DFT (r2SCAN) run on Mg2CuAg5 [Pbam, orthorhombic] finished: first-neighbor distance r(Mg–Ag) = 2.79 angstrom, first-neighbor distance r(Cu–Ag) = 2.80 angstrom
DFT (r2SCAN) run on RbLiCmO3 [Cmcm, orthorhombic] finished: first-neighbor distance r(Li–O) = 1.91 angstrom, shortest Cm–O bond length = 2.25 angstrom, first-neighbor distance r(Rb–O) = 3.01 angstrom
DFT (r2SCAN) run on Co3FeN4 [I-42m, tetragonal] finished: first-neighbor distance r(Fe–N) = 1.79 angstrom, first-neighbor distance r(Co–N) = 1.85 angstrom
DFT (r2SCAN) run on Ra2Am(BO3)2 [C2/m, monoclinic] finished: first-neighbor distance r(B–O) = 1.39 angstrom, first-neighbor distance r(Am–O) = 2.48 angstrom, first-neighbor distance r(Ra–O) = 2.88 angstrom
DFT (r2SCAN) run on BaYb2CuO5 [Pnma, orthorhombic] finished: first-neighbor distance r(Cu–O) = 1.96 angstrom, first-neighbor distance r(Yb–O) = 2.24 angstrom, first-neighbor distance r(Ba–O) = 2.60 angstrom
r2SCAN+rVV10 run on Cs3CeCu2Cl9 [P-3m1, trigonal] finished: first-neighbor distance r(Cu–Cl) = 2.40 angstrom, first-neighbor distance r(Ce–Cl) = 2.70 angstrom, first-neighbor distance r(Cs–Cl) = 3.54 angstrom
r2SCAN+U run on Na3Sc3MoO8 [C2/m, monoclinic] finished: first-neighbor distance r(Mo–O) = 2.03 angstrom, first-neighbor distance r(Sc–O) = 2.11 angstrom, first-neighbor distance r(Na–O) = 2.42 angstrom
DFT (r2SCAN) run on GdOsB2 [Pnma, orthorhombic] finished: distance between nearest boron atoms = 1.78 angstrom, first-neighbor distance r(Os–B) = 2.24 angstrom, first-neighbor distance r(Gd–B) = 2.64 angstrom